DFT results

formula, space group, functional, "ω_upper/ω_lower of the lowest phonon gap (r2SCAN, 1 if none)", r2SCAN-calculated energy of zero-point motion [meV per atom], r2SCAN phonon entropy Sph(298 K) [J/(mol K)]
Al5C3N, "P6_3/mmc, hexagonal", "r2SCAN, harmonic", 1, 89.4, 110.7
Nd6TbTe8, Fm-3m, "r2SCAN, harmonic", 1.14, 18.1, 698
AcHO, "Pnma, orthorhombic", "r2SCAN, harmonic", 1.55, 71.8, 65.7
MgZr8Al2Pb3SnN4, "Pm, monoclinic", "r2SCAN, harmonic", 1.22, 41.5, 568